| Formula | Symmetry | Method | Static relative permittivity | experimental value |
|---|---|---|---|---|
| Na<sub>2</sub>BaSrSb<sub>2</sub> | P-4m2 | r²SCAN | 9.8 | - |
| KBrCl2 | P63/mmc | LDA | 5.6 | - |
| InAlTe<sub>3</sub> | Cc | r²SCAN and r²SCAN+rVV10 | 11.6 | - |
| Ba<sub>2</sub>Sr<sub>3</sub>CaS<sub>6</sub> | C2/m | r²SCAN and r²SCAN+rVV10 | 12.1 | - |
| Ca<sub>2</sub>ZrTiGe<sub>2</sub>O<sub>10</sub> | P-1 | r²SCAN | 21.0 | - |
| Ba2CuHgO4 | P4/mmm | r²SCAN and HSE06 | 10.9 | - |
| cinnabar-type mercury(II) telluride | - | r²SCAN and r²SCAN+rVV10 | 32.8 | HgTe (zincblende, F-43m): static permittivity = 20.5 (300 K) |
| Ba<sub>5</sub>SrTe<sub>6</sub> | C2/m | r²SCAN and r²SCAN+rVV10 | 11.1 | - |